Al3InSb4 (P-43m, No. 215); r2SCAN+rVV10; E_hull: 6 meV/atom; E_coh per atom: 3.36 eV per atom; volumetric mass density: 4.66 g/cm^3; heat of formation with spin-orbit effects included: -0.223 eV per atom
cadmium metaphosphate (C2/c, No. 15); r2SCAN; E_hull: 7 meV/atom; E_coh per atom: 4.93 eV per atom; volumetric mass density: 3.66 g/cm^3; vs experiment: CdP2O6 (orthorhombic, P212121): density = 3.88 g/cm³ (X-ray diffraction)
CsAgCeBr6 (P-31c); r2SCAN+rVV10; E_hull: 62 meV/atom; E_coh per atom: 3.43 eV per atom; volumetric mass density: 3.95 g/cm^3
C18H32Cl2CoN12O4 (P-1); r2SCAN+rVV10; E_hull: 159 meV/atom; E_coh per atom: 4.49 eV per atom; volumetric mass density: 1.52 g/cm^3
AgMoBrCl6 (P1); r2SCAN+rVV10; E_hull: 84 meV/atom; E_coh per atom: 2.87 eV per atom; volumetric mass density: 3.32 g/cm^3
C13H14O4 (P-1, No. 2); r2SCAN+rVV10; E_hull: 315 meV/atom; E_coh per atom: 4.82 eV per atom; volumetric mass density: 1.33 g/cm^3
CuU2Si2O10(OH)2·6H2O (P-1); r2SCAN+U; E_hull: 3 meV/atom; volumetric mass density: 3.88 g/cm^3; heat of formation with spin-orbit effects included: -1.900 eV per atom; vs experiment: density = 3.83 g/cm³ (cuprosklodowskite)
NiTlRbCl6 (P312, No. 149); r2SCAN+U+rVV10; E_hull: 27 meV/atom; volumetric mass density: 3.54 g/cm^3; heat of formation with spin-orbit effects included: -1.222 eV per atom
FrKH2 (R-3m); r2SCAN+rVV10; E_hull: 23 meV/atom; volumetric mass density: 4.01 g/cm^3; heat of formation with spin-orbit effects included: -0.248 eV per atom
PuCdLi2Cl8 (P2/m, No. 10); r2SCAN+rVV10; E_hull: 46 meV/atom; E_coh per atom: 3.48 eV per atom; volumetric mass density: 3.79 g/cm^3; heat of formation with spin-orbit effects included: -1.927 eV per atom
TbS2 (P21/c); r2SCAN (remark: 4f levels left out); E_hull: 0.0 meV/atom; volumetric mass density: 6.08 g/cm^3
GaK4Cl5 (I4/m, No. 87); r2SCAN+rVV10; E_hull: 70 meV/atom; E_coh per atom: 3.30 eV per atom; volumetric mass density: 2.26 g/cm^3
chalcopyrite AGSe (I-42d, No. 122); r2SCAN; E_hull: 0.0 meV/atom; E_coh per atom: 3.23 eV per atom; volumetric mass density: 5.60 g/cm^3; vs experiment: cohesive energy = 3.651 eV per atom (mass spectrometry), density = 5.7 g/cm³ (chalcopyrite, 298 K)
BaH4I2O10·2H2O (C2/c, No. 15); r2SCAN; E_hull: 48 meV/atom; E_coh per atom: 3.44 eV per atom; volumetric mass density: 4.09 g/cm^3; heat of formation with spin-orbit effects included: -0.938 eV per atom
CoF2 (Pbcn); r2SCAN+U; E_hull: 14 meV/atom; volumetric mass density: 4.65 g/cm^3; vs experiment: CoF2 (tetragonal, P42/mnm): density = 4.46 g/cm³
HgTlNaS2 (C2/m, No. 12); r2SCAN+rVV10; E_hull: 67 meV/atom; E_coh per atom: 2.64 eV per atom; volumetric mass density: 6.19 g/cm^3; heat of formation with spin-orbit effects included: -0.553 eV per atom
PdNaPS4 (I4/mcm, No. 140); r2SCAN; E_hull: 0.0 meV/atom; E_coh per atom: 3.59 eV per atom; volumetric mass density: 2.87 g/cm^3
PaAlPdO6 (P312, No. 149); r2SCAN; E_hull: 1 meV/atom; E_coh per atom: 6.02 eV per atom; volumetric mass density: 7.40 g/cm^3; heat of formation with spin-orbit effects included: -2.580 eV per atom
Hg3MnS4 (Pmn21); r2SCAN+rVV10; E_hull: 40 meV/atom; E_coh per atom: 2.67 eV per atom; volumetric mass density: 6.66 g/cm^3; heat of formation with spin-orbit effects included: -0.425 eV per atom
Cs2MgBr4 (P21/m); r2SCAN+rVV10; E_hull: 30 meV/atom; E_coh per atom: 3.25 eV per atom; volumetric mass density: 3.78 g/cm^3
YLaO2Br2 (P4mm, No. 99); r2SCAN+rVV10; E_hull: 28 meV/atom; E_coh per atom: 6.15 eV per atom; volumetric mass density: 5.60 g/cm^3
Al2FeCl8 (C2/m, No. 12); r2SCAN+U+rVV10; E_hull: 27 meV/atom; volumetric mass density: 2.35 g/cm^3
CsPTeO5 (P-1, No. 2); r2SCAN; E_hull: 0.0 meV/atom; E_coh per atom: 4.51 eV per atom; volumetric mass density: 4.21 g/cm^3; heat of formation with spin-orbit effects included: -1.931 eV per atom
Ba5Na2Br12 (C2/m, No. 12); r2SCAN+rVV10; E_hull: 80 meV/atom; E_coh per atom: 3.96 eV per atom; volumetric mass density: 3.98 g/cm^3
LaSe2Br2 (P-1, No. 2); r2SCAN+rVV10; E_hull: 91 meV/atom; E_coh per atom: 4.06 eV per atom; volumetric mass density: 4.69 g/cm^3
HfAg2K2S4 (C222, No. 21); r2SCAN+rVV10; E_hull: 44 meV/atom; E_coh per atom: 4.18 eV per atom; volumetric mass density: 4.31 g/cm^3; heat of formation with spin-orbit effects included: -1.160 eV per atom
GaZnON (Pmc21, No. 26); r2SCAN; E_hull: 42 meV/atom; E_coh per atom: 4.10 eV per atom; volumetric mass density: 5.89 g/cm^3
HoSmRb2Te4 (P2/m, No. 10); r2SCAN+rVV10 (remark: 4f levels left out); E_hull: 2 meV/atom; volumetric mass density: 5.57 g/cm^3
NiMg30BaO32 (P4/mmm, No. 123); r2SCAN+U; E_hull: 83 meV/atom; volumetric mass density: 3.83 g/cm^3
EuSb2O4Cl (P4/mmm, No. 123); r2SCAN; E_hull: 33 meV/atom; E_coh per atom: 4.47 eV per atom; volumetric mass density: 6.43 g/cm^3; heat of formation with spin-orbit effects included: -1.976 eV per atom
TiP2S6 (Fdd2, No. 43); r2SCAN+rVV10; E_hull: 0.0 meV/atom; E_coh per atom: 4.07 eV per atom; volumetric mass density: 2.25 g/cm^3
lanthanum titanium oxynitride (I212121, No. 24); r2SCAN; E_hull: 0.0 meV/atom; E_coh per atom: 6.81 eV per atom; volumetric mass density: 6.29 g/cm^3